CdAg₂SiS₂Se₂ (Fmm2) by PBEsol → transverse speed of sound in a polycrystal 1.800 km/s, elastic Debye temperature 212.1 K
BiAg₃S₃ (R3c), n-type carriers by r²SCAN + spin-orbit coupling (remark: The undoped crystal's own electrons and holes change the coefficient by 10 μV/K or more up to 10¹⁹ per cm³ at 900 K, and the second set's often at heavier doping and lower temperature too. Those values hang on the gap, and on giving electrons and holes the same relaxation time. r2SCAN usually makes a gap too narrow. HSE06 gives these bands a gap of 1.28 eV) → Seebeck coefficient at 900 K (doping 1e+18 per cm³) -170 μV/K, Seebeck coefficient at 900 K (doping 1e+19 per cm³) -457 μV/K, Seebeck coefficient at 900 K (doping 1e+20 per cm³) -277 μV/K, Seebeck coefficient at 900 K (doping 1e+21 per cm³) -102 μV/K
ZnAgLa (Imm2) by r2SCAN → unscreened plasma energy of free electrons 3.37 eV, least unscreened plasma energy over polarisations 2.59 eV, lowest plasmon 11.48 eV, plasmonic quality −ε1/ε2 at 633 nm 0.71, sunlight absorbed by an opaque piece 33 %, daylight through a 10 nm film 35 %
Sc₁₀B₂Br₁₅ (P1̄) by r2SCAN → magnetisation 0.017 T, spin polarisation at Fermi level -55 %
C₁₇H₁₄O₃S₂ (P1̄) by r²SCAN+rVV10 → hole mass (along a) 11 m_e, hole mass (at 6° from b) 23 m_e
Fr2PtP2 (Cmcm) by r²SCAN+rVV10 → mean Bader basin volume (Fr) 41.1 Å³, mean Bader basin volume (Pt) 23.9 Å³, mean Bader basin volume (P) 28.5 Å³
GaO (P6̄m2) by rev-vdW-DF2 → density 5.31 g/cm³, energy above competing phases 148 meV/atom
InPd₁₄Mg (P4/mmm) by r2SCAN → bulk modulus 169 GPa
SnGeOF₂ (C2/m) by r²SCAN+rVV10 and r²SCAN → electron Frohlich coupling 3.52, electron polaron binding 164 meV, hole Frohlich coupling 3.87, hole polaron binding 181 meV, mean longitudinal polar phonon 44 meV
Pd₂Ru₂La₃Ge₄ (Immm) by r2SCAN → electrons per atom (filled shells, La 5d) 1.9, band centre from the Fermi level (filled shells, La 5d) -2.49 eV, electrons per atom (filled shells, La 4f) 0.2, band centre from the Fermi level (filled shells, La 4f) -1.74 eV, electrons per atom (filled shells, Ru 4d) 7.5, band centre from the Fermi level (filled shells, Ru 4d) -2.20 eV
Ta₃O₆N (Cm), holes in the valence band by HSE06 + spin-orbit coupling → Seebeck coefficient at 600 K (doping 1e+18 per cm³) 711 μV/K, Seebeck coefficient at 600 K (doping 1e+19 per cm³) 513 μV/K, Seebeck coefficient at 600 K (doping 1e+20 per cm³) 314 μV/K, Seebeck coefficient at 600 K (doping 1e+21 per cm³) 113 μV/K
C₁₇H₁₆Cl₂FePdS₂ (P1̄) by r²SCAN+rVV10 → electrons per atom (filled shells, Fe 3d) 6.7, band centre from the valence band top (filled shells, Fe 3d) -0.63 eV, electrons per atom (filled shells, Pd 4d) 8.9, band centre from the valence band top (filled shells, Pd 4d) -2.33 eV, electrons per atom (filled shells, C 2p) 3.1, electrons per atom (filled shells, H 1s) 0.7
MgCd2S3 (P-3m1) by PET-MAD-S 1.6+D3(BJ) (machine-learned potential) → volume 19 Å³ per atom
ZrS₃ (P2₁/m) by DD-r²SCANH with spin-orbit coupling → calculated band gap 2.3 eV [expt.: optical gap 2.17 eV (monoclinic, single crystal, optical transmission)]
I41/amd Sn(110) on Fm-3m PbSe(110) by r²SCAN+rVV10 (remark: this method failed a lab check: work of separation) → work of separation 0.80 J/m²
ScP₃O₉ (Cc) by r2SCAN → mean Bader charge (Sc) 2.26 e, mean Bader charge (P) 3.91 e, mean Bader charge (O) -1.55 e
UAlBaO₅ (C2/c) by r²SCAN+U shifted to the HSE06 gap → onset of direct absorption at 1 per μm 5.27 eV, calculated onset above band gap 1.30 eV, onset of direct absorption at 10 per μm 5.51 eV, direct absorption at 589 nm 0.00 per μm, efficiency of an ideal solar cell 0.5 μm thick by direct absorption 0.0 %
CoRb₂O₃ (Cmce) by r²SCAN+U → hole mass (along a) 17 m_e
Hf2Zr5B4N4 (R3m) by r2SCAN → density 8.38 g/cm³, cohesive energy 7.14 eV/atom, states at Fermi level 0.234 per eV per atom
In6NPAs4 (Pm), neutral Cu interstitial, 24-atom cell, from the pure elements by SevenNet-0 (machine-learned potential) → defect formation energy 0.5 eV
RhFeTi₂ (Fm3̄m) by r2SCAN → unscreened plasma energy of free electrons 4.65 eV, lowest plasmon 12.60 eV, sunlight absorbed by an opaque piece 42 %, daylight through a 10 nm film 19 %, mean interband ε2 from 800 to 2500 nm 30
4H-SiC, substitutional O on the C site neighboring Si on the C site (O_C–Si_C) by HSE06 → metastable transition level above valence band (+2/+1) 1.73 eV, metastable transition level below conduction band (+2/+1) 1.41 eV, metastable transition level above valence band (+1/0) 1.41 eV, metastable transition level below conduction band (+1/0) 1.73 eV
C₁₃H₁₁ClCuN₃ (Cmc2₁), substitutional Se on the Cl site (Se_Cl) by r²SCAN+rVV10 with HSE06 band edges (remark: further charges may be stable) → zero phonon line (hole capture at charge -1) 1.76 eV, relaxation energy (hole capture at charge -1) 0.23 eV, mean phonon energy (hole capture at charge -1) 83 meV, classical barrier to nonradiative capture (hole capture at charge -1) 2.55 eV, emission peak if radiative (hole capture at charge -1) 1.53 eV, emission width at 300 K (hole capture at charge -1) 0.34 eV
GaInNAs (Pmm2) by LDA → density of states within about 0.4 eV of the Fermi level 0.151 states/eV per atom